Simulation summary

orthorhombic PrAu₂In₄ (space group Pnma) by r2SCAN => 450 nm reflectance 66 %, 550 nm reflectance 63 %, 633 nm reflectance 62 %, 650 nm reflectance 62 %
tetragonal RuIr₂Ga₄ (space group I4/mmm) by r2SCAN => 450 nm reflectance 57 %, 550 nm reflectance 62 %, 633 nm reflectance 57 %, 650 nm reflectance 56 %
VCrCoIr (space group Pmmm) by r2SCAN => 450 nm reflectance 61 %, 550 nm reflectance 63 %, 633 nm reflectance 63 %, 650 nm reflectance 63 %
hexagonal Sc₃Pt₂AuIn₃ (space group P6̄2m) by r2SCAN => 450 nm reflectance 46 %, 550 nm reflectance 58 %, 633 nm reflectance 60 %, 650 nm reflectance 59 %
orthorhombic Sc₆Ni₅Pt (space group Cmmm) by r2SCAN => 450 nm reflectance 35 %, 550 nm reflectance 32 %, 633 nm reflectance 41 %, 650 nm reflectance 44 %
hexagonal W₂Fe₃Co (space group P6₃/mmc) by r2SCAN => 450 nm reflectance 57 %, 550 nm reflectance 59 %, 633 nm reflectance 60 %, 650 nm reflectance 59 %
tetragonal Y₂ZrInO (space group P4/mmm) by r2SCAN => 450 nm reflectance 55 %, 550 nm reflectance 53 %, 633 nm reflectance 57 %, 650 nm reflectance 57 %
orthorhombic Mg₂ZrRh₂ (space group Cmmm) by r2SCAN => 450 nm reflectance 44 %, 550 nm reflectance 51 %, 633 nm reflectance 57 %, 650 nm reflectance 58 %
orthorhombic VRuRhIr (space group Pmmm) by r2SCAN => 450 nm reflectance 74 %, 550 nm reflectance 72 %, 633 nm reflectance 69 %, 650 nm reflectance 68 %
YNi2Si (space group P63/mmc) by r2SCAN => 450 nm reflectance 41 %, 550 nm reflectance 52 %, 633 nm reflectance 53 %, 650 nm reflectance 52 %
CsKAu2Te2 (space group P-3m1) by r2SCAN+rVV10 => 450 nm reflectance 27 %, 550 nm reflectance 23 %, 633 nm reflectance 23 %, 650 nm reflectance 23 %
monoclinic Sr₂AlSn₃ (space group Cm) by r2SCAN => 450 nm reflectance 57 %, 550 nm reflectance 53 %, 633 nm reflectance 52 %, 650 nm reflectance 52 %